Task: estimate the PBE+D3(BJ) result for Sn2S3Se (P3m1).
Answer: volume of the unit cell 139.0 Å³ and number of atoms in the cell 6

Task: estimate the rev-vdW-DF2 result for B1 In1 N2 (P$\bar{6}$2m, hexagonal).
Answer: cell volume (12 atoms) 150.5 Å³ and volume per atom 12.54 Å³

Task: estimate the HISS+SOC result for Ir1 Pt1 Sn4 (P4/mmm, tetragonal).
Answer: volume of the conventional unit cell 128.2 Å³, number of formula units Z 1 and volume per atom 21.37 Å³

Task: estimate the PBEsol result for Pb (I4/mmm).
Answer: conventional cell volume 60.03 Å³ and number of atoms in the cell 2

Task: estimate the r2SCAN result for In1 Te4 Zr2 (P2/m, monoclinic).
Answer: cell volume (7 atoms) 238.6 Å³

Task: estimate the LDA result for NaCl-type potassium iodide.
Answer: unit-cell volume 316.2 Å³, number of formula units Z 4 and volume per atom 39.52 Å³

Q: What does r2SCAN0 give for As3 Bi1 In4 (P$\bar{4}$3m, cubic) (remark: doubtful: the cell isn't fully relaxed)?
A: The volume of the conventional unit cell is 240.4 Å³ and the number of formula units Z is 1.

Task: estimate the PET-MAD-S 1.6 (machine-learned potential) result for Ge3 N2 (R$\bar{3}$m, rhombohedral).
Answer: volume of the unit cell (hexagonal axes, Z = 3) 192.2 Å³ and volume per atom 12.82 Å³

Q: What does PBEsol give for CsNaMg2Sb2 (P4mm)?
A: The volume of the unit cell (6 atoms) is 201.0 Å³.

Task: estimate the r2SCANh result for Cd6 Cu1 Mg24 S32 Tl1 (P$\bar{4}$3m, cubic).
Answer: unit-cell volume (64 atoms) 1476 Å³

Q: What does r2SCAN give for Br6 K1 Sn2 Tl1 (R3, rhombohedral) (remark: doubtful: it relaxed to a cell whose proportions differ from the given one's by over 8%)?
A: The volume of the unit cell (hexagonal axes) is 1158 Å³ and the number of atoms in the cell is 30.

Q: What does SevenNet-l3i5 (machine-learned potential) give for ordered InGa$_{0.5}$Al$_{0.5}$S$_{3}$ (R3, rhombohedral)?
A: The unit cell volume (hexagonal axes) is 614.8 Å³ and the number of atoms in the cell is 30.

Task: estimate the PBE result for omeiite (OsAs2) (Pnnm).
Answer: volume of the conventional unit cell 105.1 Å³ and number of atoms in the cell 6

Task: estimate the MACE-MPA-0 (machine-learned potential) result for Ge2 O6 Ti1 (C222, orthorhombic).
Answer: cell volume V (18 atoms) 324.7 Å³

Q: What does HSE06 give for Co1 Fe2 Sn3 (Cmmm, orthorhombic) (remark: doubtful)?
A: The unit cell volume is 229.5 Å³ and the number of atoms in the cell is 12.

Task: estimate the r2SCAN+U result for Al1 Fe3 O6 (Pna2$_{1}$, orthorhombic).
Answer: volume of the unit cell 414.0 Å³ and number of formula units Z 4

Q: What does revPBE give for SbSBr (Pnma) (remark: it relaxed far from the starting structure)?
A: The unit cell volume is 529.0 Å³ and the number of atoms in the cell is 12.

Task: estimate the r2SCAN result for Hf1 La3 Li1 O9 Ti1 (P$\bar{1}$, triclinic).
Answer: unit cell volume (Z = 2) 383.7 Å³

Task: estimate the r2SCAN result for Au9 Ba1 Bi2 (R$\bar{3}$m, rhombohedral).
Answer: unit cell volume (hexagonal axes) 786.6 Å³, number of formula units Z 3 and volume per atom 21.85 Å³

Q: What does SCAN give for Fe2P-type Pt2Ge (P-62m)?
A: The unit-cell volume (Z = 3) is 136.3 Å³.

Task: estimate the RPBE+SOC result for In1 N2 Sc1 (P4/mmm, tetragonal).
Answer: unit cell volume 50.50 Å³ and number of formula units Z 1

Q: What does RPBE give for Cd2 Eu1 P2 (P$\bar{3}$m1, trigonal)?
A: The cell volume V is 121.6 Å³ and the number of formula units Z is 1.

Q: What does MACE-MPA-0 (machine-learned potential) give for double perovskite BYNO?
A: The unit cell volume is 626.9 Å³ and the number of formula units Z is 4.

Q: What does PET-OMat-S (machine-learned potential) give for Co1 Li2 Mn1 P2 (P$\bar{4}$m2, tetragonal)?
A: The cell volume (Z = 1) is 80.58 Å³.